Simulation summary

crystal & space group & method & remark & result \\
\hline
ThB$_{2}$P$_{2}$O$_{10}$ & No. 9 & DFT-r2SCAN & - & total magnetic moment 0.00 μB/formula unit \\
CuCrHfSe4 & P2/m & DFT-PBEsol & another spin order may be lower & total spin moment 2.98 μB per formula unit \\
CaLaPrZn & No. 139 & DFT-PBEsol & another spin order may be lower & total magnetic moment 2.79 μB per formula unit \\
HfFe$_{4}$Au & No. 216 & DFT-PBEsol & - & total spin moment 7.43 μB/formula unit \\